{"formula": "(100)-oriented tetragonal AuCu2SiS4 surface", "sg": "I-42m", "case": "t_film = 8.0 Å", "xc": "MACE-MPA-0 (machine-learned potential)", "surface energy [J/m2]": 0.39}
{"formula": "(0001)-oriented hexagonal Lu4InN3 surface", "sg": "P63/mmc", "xc": "DFT (r2SCAN)", "surface energy [J/m2]": 1.61}
{"formula": "VFeSb", "sg": "P63/mmc", "case": "(10-11) surface", "xc": "DFT (r2SCAN)", "surface energy [J/m2]": 0.68}
{"formula": "(101)-oriented tetragonal Zr2Ir surface", "sg": "I4/mcm", "xc": "DFT (r2SCAN)", "surface energy [J/m2]": 1.87}
{"formula": "defect chalcopyrite ZnGa2Se4", "sg": "I-4", "case": "(100) surface", "xc": "r2SCAN+rVV10", "surface energy [J/m2]": 0.66}
{"formula": "PtCu3", "sg": "I4/mmm", "case": "(100) surface, 7.4 Å film", "xc": "hybrid DFT (HSE06)", "remark": "doubtful: it includes the strain energy of another functional's geometry", "surface energy [J/m2]": 1.57}
{"formula": "NbMnGe", "sg": "P-62m", "case": "(10-11) surface", "xc": "DFT (r2SCAN)", "surface energy [J/m2]": 2.10}
{"formula": "(110)-oriented cubic Co3Zn surface", "sg": "Fm-3m", "xc": "DFT (r2SCAN)", "surface energy [J/m2]": 2.02}
{"formula": "In2BiP", "sg": "I-42d", "case": "(110) surface", "xc": "r2SCAN+rVV10", "surface energy [J/m2]": 0.57}
{"formula": "(201)-oriented cubic CuTeSe surface", "sg": "P213", "xc": "RPBE", "surface energy [J/m2]": 0.05}
{"formula": "(001)-oriented tetragonal ordered InAs0.5P0.5 surface", "sg": "I-42d", "case": "terminated by a half layer of In over AsP", "xc": "r2SCAN+rVV10", "surface energy [J/m2]": 0.97}
{"formula": "Heusler MgNi2In", "sg": "Fm-3m", "case": "(331) surface, no spin", "xc": "DFT (r2SCAN)", "surface energy [J/m2]": 1.40}
{"formula": "(11-20)-oriented rhombohedral Nb3PdS6 surface", "sg": "R-3", "case": "t_film = 5.8 Å", "xc": "r2SCAN+D3(BJ)", "surface energy [J/m2]": 0.75}
{"formula": "Mn2B3", "sg": "Cmcm", "case": "(001) surface, ending in Mn2B3 over Mn2B3", "xc": "DFT (r2SCAN)", "surface energy [J/m2]": 2.88}
{"formula": "AgFe2AlTe4", "sg": "I-42m", "case": "(111) surface", "xc": "r2SCAN+rVV10", "surface energy [J/m2]": 0.48}
{"formula": "(010)-oriented orthorhombic Mg2Y3Au3Zn surface", "sg": "Amm2", "case": "t_film = 19.5 Å", "xc": "optB88-vdW", "remark": "doubtful: it includes the strain energy of another functional's geometry", "surface energy [J/m2]": 1.56}